Calculated properties

Formula & Symmetry & Method & Remark & Result \\
\hline
tetragonal Nb2 Si1 & I4/mcm & PET-OMAD-S (machine-learned potential) & - & unit cell volume (Z = 4) 192.4 Å³; volume per atom 16.03 Å³ \\
trigonal Hf1 N6 Nb2 Ti3 & P3m1 & r²SCAN & - & unit cell volume 123.3 Å³; number of formula units Z 1; volume per atom 10.28 Å³ \\
tetragonal Cu1 N1 Ti2 Zr1 & P4/mmm & vdW-DF3-opt2 & - & unit cell volume 72.54 Å³; number of formula units Z 1 \\
Cs6O2ICl & P-6m2 & SevenNet-l3i5 (machine-learned potential) & - & unit cell volume 412.9 Å³; number of atoms in the cell 10; volume per atom 41.29 Å³ \\
Sn6CSi3 & R3m & HSE & doubtful: this method may have relaxed the cell to another structure than the given one & unit cell volume (hexagonal axes) 792.6 Å³; number of formula units Z 3; volume per atom 26.42 Å³ \\
rhombohedral Pd1 Pt1 Rh2 & R3m & r²SCAN & - & unit cell volume (hexagonal axes) 173.2 Å³; number of atoms in the cell 12 \\
tetragonal Fe1 Sc2 Sn2 Tl4 & I4/mmm & GGA-PBEsol & - & unit cell volume 414.9 Å³; number of formula units Z 2; volume per atom 23.05 Å³ \\
TaNbCN & Cm & GGA-PBE & - & unit cell volume 89.91 Å³; number of formula units Z 2; volume per atom 11.24 Å³ \\
ScIr3 & P4/mmm & r²SCAN & - & unit cell volume (Z = 5) 301.4 Å³ \\
tetragonal Lu2 N1 Nb3 & P4/nmm & r²SCAN & - & unit cell volume (48 atoms) 867.8 Å³ \\
rock-salt KCl & Fm-3m & LDA & - & unit cell volume 225.1 Å³; number of formula units Z 4 \\
Ta3W2 & C2/m & GGA-PBEsol & - & unit cell volume (Z = 4) 334.6 Å³ \\